Computed values

According to r2SCAN + SOC, BaAg2SnSe3S in P1 has a valence spin splitting of 0.00 meV, a conduction spin splitting of 0.00 meV and a conduction spin splitting coefficient α of 0.11 eV Å. At the HSE06 + SOC level, SbAsSe3 in P21/m shows a undoped Seebeck coefficient (best conducting, 300 K) of -269 μV/K, a undoped Seebeck coefficient (best conducting, 600 K) of -176 μV/K, a undoped Seebeck coefficient (best conducting, 900 K) of -121 μV/K, a undoped Seebeck coefficient (second, 600 K) of -56 μV/K and a undoped Seebeck coefficient (second, 900 K) of -34 μV/K. At the r2SCAN+U level, Cu2FeAlO4 in P-3m1 shows a mean on site force constant (Cu) of 170 N/m, a mean on site force constant (Fe) of 264 N/m, a mean on site force constant (Al) of 279 N/m and a mean on site force constant (O) of 250 N/m. According to PBEsol0, chalcopyrite cadmium silicon arsenide has a calculated band gap of 1.99 eV. As measured, it has a band gap of 1.55 eV (chalcopyrite, 298 K, direct). According to r²SCAN, TiTa6Nb2 in P-3m1 has a net moment of 0.00 μB per atom. At the r2SCAN+rVV10 level, La3CTe in P2_1/m shows a plasma frequency of 1.70 eV, a rms Fermi velocity of 2.58 ×10⁵ m/s, a resistivity times mean free path of 46.6 ×10⁻¹⁶ Ω m², a lowest plasma frequency of 1.24 eV, a highest plasma frequency of 2.03 eV and a resistivity times mean free path along best axis of 34.2 ×10⁻¹⁶ Ω m². According to r2SCAN+rVV10 with HSE06 band edges, a hydrogen interstitial in Mg3ZnTe4 in P-43m (in the growth regime where the defect forms most readily) has a formation energy with Fermi level at valence band top (charge +1) of 0.69 eV and a formation energy with Fermi level at valence band top (charge -1) of 3.30 eV. According to r2SCAN+D3(BJ)-ATM, neutral antisite zinc on the cadmium sublattice in CdZn3S2Se2 in Pm (vs. pure elements, 32 atoms/cell) has a defect formation energy of -0.25 eV. At the r2SCAN+U level, AgFe3(SO4)2(OH)6 in R-3m shows an electron density of states mass of 21 m_e, an effective density of conduction states at 300 K of 2.4e+21 per cm³, a distance to the next conduction band of its spin of 0.00 eV, a hole mass of 17 m_e, a hole density of states mass of 17 m_e and an effective density of valence states at 300 K of 1.7e+21 per cm³. According to r2SCAN+rVV10, Rb2PbRhCl8 in P-1 has a net moment of 0.00 μB per atom. At the r²SCAN level, CuPdP in F-43m shows an electron-phonon coupling constant λ of 0.734 and an electrons' mean free path at 300 K of 4.165 nm. At the r²SCAN level, Ti2V2W3 in R-3m shows a magnetisation of 0.35 T and a spin polarisation at Fermi level of -39 %. At the GGA-PBEsol level, TaNb2MoCo8 in P3m1 (external pressure of 10 GPa) shows a volume of 11.7 Å³ per atom. At the r2SCAN+rVV10 level, Cs3Sc2CrTe6 in C2/m shows a field gradient Vzz (Sc) of 0.40 ×10²¹ V/m², a field gradient's asymmetry (Sc) of 0.25, a quadrupole coupling size (Sc) of 2.15 MHz, a highest NQR line (Sc) of 0.458 MHz, a field gradient Vzz (Cr) of 0.30 ×10²¹ V/m² and a field gradient's asymmetry (Cr) of 0.80. At the r²SCAN level, LaIr3P2 in C2/m shows a calculated band gap of 0.00 eV. According to HSE, B3N2P in Imm2 has a calculated band gap of 1.68 eV. At the r2SCAN+D4 level, rhombohedral antimony selenide shows a density of 5.83 g/cm³ and an energy above competing phases of 19 meV/atom. Experimentally, Sb2Se3 (Pnma) has a density of 5.81 g/cm³ (300 K). According to SevenNet-0 (machine-learned potential), the TlFeBr3 (001) surface in Pnma (film thickness 22.6 Å) has a surface energy of 0.06 J/m². At the r²SCAN level, Sr3Pd6PtB2 in R-3m shows a mean Bader basin volume (Sr) of 17.6 Å³, a mean Bader basin volume (Pd) of 19.3 Å³, a mean Bader basin volume (Pt) of 26.1 Å³ and a mean Bader basin volume (B) of 7.6 Å³. According to r²SCAN, Cu6Zn5 in Immm has a unscreened plasma energy of free electrons of 7.69 eV, a least unscreened plasma energy over polarisations of 7.37 eV, a lowest plasmon of 12.51 eV, a plasmonic quality −ε1/ε2 at 633 nm of 1.9, a sunlight absorbed by an opaque piece of 22 % and a daylight through a 10 nm film of 38 %. According to G₀W₀@r2SCAN (with r2SCAN's spin-orbit coupling added), Cs2ZrO3 in Cmcm has a calculated least direct gap by G0W0 with spin-orbit coupling of 6.18 eV and a calculated excess of the least direct gap over the band gap by G0W0 with spin-orbit coupling of 0.05 eV. At the HSE06 + SOC level, p-type transport in Ba2InAsS5 in Cmc2_1 shows a highest power factor over relaxation time (300 K) of 12 ×10¹⁰ W/(m K² s), a highest power factor over relaxation time (600 K) of 22 ×10¹⁰ W/(m K² s) and a highest power factor over relaxation time (900 K) of 27 ×10¹⁰ W/(m K² s). At the revM06 level, C24H15F6O8PS8 in P-1 (remark: doubtful) shows a calculated smallest direct gap of 1.214 eV. According to r2SCAN+rVV10, amorphous Ga83Zr17 oxide (remark: a learned potential made the glass) has a harmonic heat capacity (500 K) of 0.578 J/(g K) and a harmonic heat capacity (600 K) of 0.599 J/(g K).